DFT results

r²SCAN run on Hf7ZrC4S2O2 (Pm) finished: conventional cell volume = 217.1 Å³, number of formula units Z = 1, volume per atom = 13.57 Å³
PET-OMat-S (machine-learned potential) run on orthorhombic Rh2CoNiTi3Al (Amm2) finished: unit cell volume (Z = 2) = 223.7 Å³, volume per atom = 13.98 Å³
optB86b-vdW run on monoclinic KSbSe2 (C2/c) finished: conventional cell volume (Z = 4) = 515.7 Å³, volume per atom = 32.23 Å³
PBEsol run on cubic CoCuP (F-43m) finished: volume of the conventional unit cell = 144.1 Å³, number of formula units Z = 4
LDA run on cubic ordered Hf0.5Zr0.5Fe2 (F-43m) (remark: doubtful) finished: unit cell volume (24 atoms) = 311.7 Å³
r²SCAN run on Y3Co7Ni2 (R-3m) (remark: doubtful) finished: unit cell volume (hexagonal axes) = 521.1 Å³, number of atoms in the cell = 36, volume per atom = 14.48 Å³
r²SCAN+U run on Ba3CeNi2O8 (P-3m1) finished: unit cell volume = 231.6 Å³, number of atoms in the cell = 14
r²SCAN run on tetragonal Ho2MgZrAs4 (P4/mmm) finished: unit-cell volume (8 atoms) = 179.0 Å³, volume per atom = 22.37 Å³
r²SCAN run on trigonal CaHg(SO4)2 (P-3m1) finished: cell volume (12 atoms) = 168.6 Å³
PET-OMAD-S (machine-learned potential) run on K2SrPbI6 (Fm-3m) finished: unit cell volume = 1984 Å³, number of atoms in the cell = 40
PET-OMAD-S (machine-learned potential) run on monoclinic Rb3LiI8 (Cm) finished: volume of the conventional unit cell = 1081 Å³, number of formula units Z = 2, volume per atom = 45.06 Å³
PBEsol run on Zn3SnS4 (P4/mmm) finished: cell volume V = 142.6 Å³, number of formula units Z = 1, volume per atom = 17.83 Å³
r²SCAN run on monoclinic Hg2Ti3O8 (C2/c) finished: unit cell volume = 662.0 Å³, number of atoms in the cell = 52
PBE run on GaN finished: unit-cell volume (Z = 2) = 47.45 Å³
PBE+D3(BJ) run on orthorhombic AlB7N8 (Imm2) finished: conventional cell volume = 303.4 Å³, number of formula units Z = 2
r²SCAN run on Ca3SiSe5 (Pbcm) finished: volume of the unit cell (Z = 8) = 1989 Å³
HSE06 run on tetragonal CrCoPt2 (P4/mmm) (remark: doubtful) finished: volume of the conventional unit cell = 57.77 Å³, number of formula units Z = 1, volume per atom = 14.44 Å³
r²SCAN run on SrZrO3 (Pnma) finished: conventional cell volume = 277.8 Å³, number of formula units Z = 4
r²SCANh run on hexagonal Tl4Au6Se5 (P-62c) finished: volume of the unit cell = 845.1 Å³, number of atoms in the cell = 30
r²SCAN run on orthorhombic Ti3Ir2NiGaSi2 (Amm2) finished: volume of the unit cell = 252.8 Å³, number of formula units Z = 2
MACE-MPA-0 (machine-learned potential) run on hexagonal TaV2N3 (P6_3mc) (remark: doubtful: it relaxed to a cell whose proportions differ from the given one's by over 8%) finished: volume of the unit cell (Z = 2) = 133.9 Å³
r²SCAN+rVV10 run on NbW3S8 (Pmm2) finished: cell volume V (12 atoms) = 220.8 Å³
PBEsol run on Ca4CI4 (I4/mmm) finished: volume of the unit cell (Z = 2) = 510.7 Å³, volume per atom = 28.37 Å³
r²SCAN run on Ti3W5 (C2) finished: unit cell volume = 255.0 Å³, number of formula units Z = 2
PBE run on tetragonal RbMnF4 (I4/mcm) finished: unit cell volume (Z = 4) = 445.9 Å³, volume per atom = 18.58 Å³
PBE run on hexagonal Cu3Mn2Sb4 (P6_3/mmc) finished: unit cell volume (18 atoms) = 332.6 Å³, volume per atom = 18.48 Å³
PET-OMat-S+D3(BJ) (machine-learned potential) run on half-Heusler LuNiBi finished: unit-cell volume (12 atoms) = 251.8 Å³
PBEsol run on monoclinic PbMg4Te3Se2 (C2/m) finished: unit cell volume (20 atoms) = 501.1 Å³
AM05 run on tetragonal PtRhB2 (I-4m2) finished: unit cell volume (8 atoms) = 105.7 Å³, volume per atom = 13.21 Å³
r²SCAN run on HfNi6Sb (P4/mmm) finished: conventional cell volume (8 atoms) = 100.5 Å³
r²SCAN run on monoclinic Dy2MgTiO6 (P2_1/c) finished: unit-cell volume (Z = 2) = 224.4 Å³, volume per atom = 11.22 Å³
r²SCAN+rVV10 run on ThZrBi (I4/mmm) finished: unit-cell volume = 336.1 Å³, number of formula units Z = 4